{"formula": "triclinic F₇Mn₆O₅", "sg": "P1", "xc": "r2SCAN+U", "number of electrons in occupied 3d states per Mn atom": 4.9, "DOS-weighted average of E − E_VBM over occupied Mn 3d states [eV]": -3.90, "number of electrons in occupied 2p states per O atom": 5.1, "DOS-weighted average of E − E_VBM over occupied O 2p states [eV]": -3.51, "number of electrons in occupied 2p states per F atom": 5.7, "DOS-weighted average of E − E_VBM over occupied F 2p states [eV]": -5.67}